Computed values

HSE06+D3 run on ScBr2Cl (C2/m) finished: unit cell volume = 492.0 Å³, number of formula units Z = 4, volume per atom = 30.75 Å³
DFT (LDA) run on tantalum tungsten oxide (TaWO4) (Cmmm) finished: unit-cell volume (Z = 2) = 132.5 Å³, volume per atom = 11.04 Å³
r²SCAN+rVV10 run on Mg4MnSe5 (Cm) finished: cell volume V (Z = 2) = 515.8 Å³
DFT (LDA) run on gallium aluminum arsenide (Ga5Al3As8) (Cm) finished: unit cell volume = 711.9 Å³, number of formula units Z = 2
DFT (r2SCAN) run on Zr6TaIr5 intermetallic (Cmmm) finished: unit cell volume = 433.0 Å³, number of formula units Z = 2, volume per atom = 18.04 Å³
r²SCAN+U run on strontium chromium osmium oxide (Sr2CrOsO6) (R-3) finished: volume of the conventional unit cell (hexagonal axes) = 357.0 Å³, number of formula units Z = 3, volume per atom = 11.90 Å³
vdW-DF2 run on Tl2MnFCl3 (Immm) (remark: not the ground state) finished: volume of the unit cell (14 atoms) = 372.7 Å³
DFT (r2SCAN) run on Sr6AsN (C2/m) finished: unit cell volume = 640.4 Å³, number of atoms in the cell = 16